Computed values

formula, space group, functional, binding energy of the lowest direct exciton [eV], refractive index at 589 nm with excitons, expt.
orthorhombic tridymite (SiO₂), No. 20, HSE06+BSE, 1.348, 1.550, "SiO2 (quartz, P3121): refractive index = 1.544 (at 589 nm, birefringent); SiO2 (α-quartz, P3121): exciton binding energy = 0.6 eV (single crystal, approximate, absorption edge minus first exciton peak)"